First-principles data

Task: estimate the r²SCAN result for vanadium dioxyfluoride (VO₂F) (space group #9).
Answer: volume of the unit cell 195.2 Å³ and number of atoms in the cell 16

Task: estimate the SevenNet-l3i5 (machine-learned potential) result for NbTiC (space group #156).
Answer: volume of the unit cell 41.42 Å³, number of atoms in the cell 3 and volume per atom 13.81 Å³

Task: estimate the GGA-PBEsol result for Mg2Zn2Se3S (space group C2).
Answer: volume of the unit cell (16 atoms) 373.2 Å³ and volume per atom 23.32 Å³

Task: estimate the HSE12s result for IrWO4 (space group I41md).
Answer: volume of the unit cell 260.6 Å³ and number of formula units Z 4

Task: estimate the r²SCAN result for SrMg₂Pd₂ (space group #62).
Answer: volume of the unit cell 449.2 Å³ and number of formula units Z 4

Q: What does GGA-PBEsol give for MnCu₄ZnGa₂ (space group #123)?
A: The volume of the unit cell (8 atoms) is 100.2 Å³.

Task: estimate the PET-MAD-S 1.6 (machine-learned potential) result for SrZnGaN (space group #129).
Answer: volume of the unit cell (8 atoms) 145.1 Å³ and volume per atom 18.13 Å³

Task: estimate the GGA-PBEsol result for PtNiO2 (space group R-3m) (remark: not the ground state).
Answer: volume of the unit cell (hexagonal axes, 12 atoms) 125.5 Å³